Q: What does r²SCAN give for the Au-Zn-Ga compound Au$_{2}$Zn$_{2}$Ga in Pmmn?
A: The total DOS at the Fermi energy calculated with SOC is 0.30 per eV per atom.

Task: estimate the r²SCAN result for Rh2PtZn3 in P4/mmm.
Answer: total DOS at the Fermi energy calculated with SOC 0.34 per eV per atom and spin-orbit-corrected cohesive energy E$_{coh}$ 3.85 eV atom⁻¹